Formula & Space group & experiment & Theory & Phonon entropy at 50 K [J/(mol K)] & Phonon entropy at 100 K [J/(mol K)] & Phonon entropy at 200 K [J/(mol K)] & Phonon entropy at 298 K [J/(mol K)] & Phonon entropy at 600 K [J/(mol K)] & Phonon entropy at 1000 K [J/(mol K)] \\
\hline
TiCa$_6$O$_8$ & Fm$\bar{3}$m & - & r2SCAN & 8 & 48 & 171 & 280 & 513 & 698 \\
Au$_2$LaO$_4$ & C2/c & - & r2SCAN & 19.6 & 58.1 & 126.0 & 179.9 & 289.8 & 375.9 \\
WLuO$_4$Cl & P$\bar{1}$ & - & r2SCAN & 18.9 & 57.4 & 126.0 & 177.1 & 282.1 & 366.8 \\
TiBi$_2$CaO$_6$ & R3 & - & r2SCAN & 30 & 77 & 169 & 244 & 400 & 523 \\
TlRaIO6 & P312 & - & r2SCAN & 36.0 & 83.7 & 162.9 & 226.8 & 363.6 & 472.5 \\
BaLi$_2$SiSe$_4$ & I$\bar{4}$2m & - & r2SCAN+rVV10 & 35.2 & 97.6 & 196.8 & 266.4 & 398.4 & 499.2 \\
AuPdF$_6$ & P2$_1$/c & - & r2SCAN+rVV10 & 26.4 & 71.2 & 150.4 & 212.0 & 338.4 & 436.8 \\
NbCoCa$_2$O$_6$ & P2$_1$/c & - & r2SCAN+U & 6 & 33 & 108 & 176 & 325 & 447 \\
SmK$_2$P$_2$S$_7$ & C2 & - & r2SCAN+rVV10 & 50 & 136 & 272 & 371 & 564 & 714 \\
bartelkeite (PbFeGe$_3$O$_7$(OH)$_2$·H$_2$O) & - & - & r2SCAN+U & 27 & 87 & 215 & 323 & 570 & 779 \\
zirconium disulphide (ZrS2) & P2$_1$/m & ZrS2 (P-3m1): standard entropy 18.7 cal/(mol K) (298 K) & r2SCAN & 5.4 & 21.0 & 54.3 & 79.8 & 129.0 & 166.8 \\
Rh$_2$AgF$_{12}$ & P$\bar{1}$ & - & r2SCAN+rVV10 & 51 & 132 & 278 & 390 & 622 & 807 \\
delta-Al$_3$FeSi$_2$ & Pbcn & - & r2SCAN & 4.2 & 25.2 & 82.2 & 129.6 & 226.2 & 300.6 \\
GdScSi & I4/mmm & - & r2SCAN & 9.9 & 33.0 & 72.3 & 99.3 & 150.0 & 187.8 \\
TiRhBiO$_6$ & P312 & - & r2SCAN & 12.6 & 45.0 & 116.1 & 179.1 & 315.9 & 425.7 \\
manganese metatitanate (MnTiO3) & Cmcm & MnTiO3 (pyrophanite, R-3): standard entropy 104.94 J/(mol K) (298 K) & r2SCAN+U & 7.0 & 26.0 & 66.5 & 100.5 & 175.0 & 235.5 \\
C$_5$HF$_4$N & Pnma & - & r2SCAN+rVV10 & 29 & 64 & 122 & 172 & 292 & 406 \\
Ti2Rh & I4/mmm & - & r2SCAN & 3.6 & 19.8 & 54.6 & 80.4 & 130.2 & 168.0 \\
dinitrogen tetraoxide (N2O4) & P2$_1$/c & - & r2SCAN+rVV10 & 19.8 & 50.4 & 96.6 & 130.8 & 204.6 & 270.0 \\
α-gadolinium(III) sulfide (Gd2S3) & - & - & r2SCAN & 17.0 & 53.5 & 117.0 & 162.0 & 245.5 & 308.5 \\
Pb$_2$BO$_3$F & P6$_3$/m & - & r2SCAN & 31.5 & 77.0 & 144.9 & 194.6 & 296.1 & 379.4 \\
zinc telluride (ZnTe) & F$\bar{4}$3m & standard entropy 79 J/(mol K) (zincblende, 298 K) & r2SCAN+rVV10 & 13.2 & 33.2 & 62.4 & 81.2 & 115.4 & 140.8 \\
Cu$_6$Y$_2$Sr$_2$Ba$_2$O$_{13}$ & Fmm2 & - & r2SCAN & 52 & 185 & 438 & 632 & 1030 & 1338 \\
In$_3$YSe$_4$ & R$\bar{3}$m & - & r2SCAN+rVV10 & 72.0 & 166.4 & 290.4 & 367.2 & 504.8 & 606.4 \\
SnZnMgSe$_4$ & I$\bar{4}$ & - & r2SCAN+rVV10 & 39.2 & 99.4 & 194.6 & 258.3 & 376.6 & 464.8 \\
Ga$_2$Mn$_3$Tb$_3$Si & P$\bar{6}$2m & - & r2SCAN & 36.0 & 117.9 & 245.7 & 328.5 & 482.4 & 595.8 \\
Ti$_2$PbO$_5$ & Pmmn & - & r2SCAN & 20.0 & 54.4 & 122.4 & 177.6 & 297.6 & 394.4 \\
CdI2-type VCl2 & P-3m1 & standard entropy 97.04 J/(mol K) (298.15 K) & r2SCAN+U+rVV10 & 6.9 & 24.6 & 60.3 & 86.4 & 136.2 & 174.0 \\
Mg3SbN & Pm-3m & - & r2SCAN & 7.5 & 32.0 & 83.5 & 124.0 & 204.5 & 266.5 \\
K$_2$Mn(SeO$_4$)$_2$·2H$_2$O & P$\bar{1}$ & - & r2SCAN+U & 44 & 129 & 276 & 391 & 642 & 851 \\
LuSF & R$\bar{3}$m & - & r2SCAN & 9.0 & 27.9 & 62.4 & 87.6 & 136.8 & 174.3 \\
MnZnTeSe & R3m & - & r2SCAN+rVV10 & 26.0 & 64.0 & 120.4 & 157.6 & 225.6 & 276.4 \\